Simulation summary

r2SCAN+rVV10 gives Rb$_3$Na$_3$CaBr$_8$ [R$\bar{3}$m] an E_above_hull of 35 meV per atom, an E$_{coh}$ per atom of 3.29 eV per atom and a density of 3.29 g/cc.
r2SCAN+U gives Fr2RbNiF6 [I4/mmm] an E_above_hull of 0.0 meV per atom, a density of 6.03 g/cc and a formation energy with SOC of -2.615 eV per atom.
r²SCAN predicts that Li$_2$Rh$_2$GeO$_6$ [C2/m] has an E_above_hull of 48 meV per atom, an E$_{coh}$ per atom of 4.72 eV per atom and a density of 5.83 g/cc.
r²SCAN gives Ag$_2$PdF$_4$ [P2$_1$/c] an E_above_hull of 0.0 meV per atom, an E$_{coh}$ per atom of 3.20 eV per atom and a density of 6.60 g/cc.
r2SCAN+U+rVV10 gives KCdFeCl5 [C2/c] an E_above_hull of 51 meV per atom and a density of 2.98 g/cc.
r2SCAN+rVV10 gives C$_{10}$H$_{14}$N$_8$O$_2$ [P$\bar{1}$] an E_above_hull of 188 meV per atom, an E$_{coh}$ per atom of 4.70 eV per atom and a density of 1.62 g/cc.
r2SCAN+U predicts that CrF6Ti [C2/m] has an E_above_hull of 3 meV per atom and a density of 3.37 g/cc.
r2SCAN+U predicts that MnOF [P4$_1$2$_1$2] has an E_above_hull of 17 meV per atom and a density of 4.62 g/cc.
r²SCAN gives K$_3$TiF$_8$ [Cmcm] an E_above_hull of 24 meV per atom, an E$_{coh}$ per atom of 4.33 eV per atom and a density of 2.58 g/cc.
r2SCAN+rVV10 gives TlSi$_3$As$_3$ [Pbam] an E_above_hull of 0.0 meV per atom, an E$_{coh}$ per atom of 3.81 eV per atom, a density of 4.97 g/cc and a formation energy with SOC of -0.082 eV per atom.
r2SCAN+rVV10 gives C$_8$H$_{34}$Co$_4$N$_4$O$_{18}$P$_6$ [P$\bar{1}$] an E_above_hull of 114 meV per atom, an E$_{coh}$ per atom of 4.30 eV per atom and a density of 2.11 g/cc.
r2SCAN+U+rVV10 predicts that NiGa$_2$Cl$_8$ [C2/c] has an E_above_hull of 0.0 meV per atom and a density of 2.97 g/cc.